Computed values

We ran r2SCAN meta-GGA on NiRh$_{4}$IrGa$_{2}$ (P4/mmm) and found that its field gradient Vzz (Ni) is 0.72 ×10²¹ V/m², its field gradient's asymmetry (Ni) is 0.00, its quadrupole coupling size (Ni) is 2.83 MHz, its highest NQR line (Ni) is 1.41 MHz, its field gradient Vzz (Rh) is 4.04 ×10²¹ V/m² and its field gradient's asymmetry (Rh) is 0.14.
When SrCaSn (Pnma) is calculated with optB86b-vdW, the formation energy is -0.74 eV per atom.
We ran r2SCAN meta-GGA on Cr$_{5}$Rh$_{6}$As (Immm) and found that its elastic constant (C44) is 138 GPa, its elastic constant (C55) is 130 GPa and its elastic constant (C66) is 140 GPa.
When Rb$_{2}$CdP$_{2}$Se$_{6}$ (P2$_{1}$/c) is calculated with r²SCAN+rVV10, the band centre from the valence band top (filled shells, Se 4p) is -1.99 eV.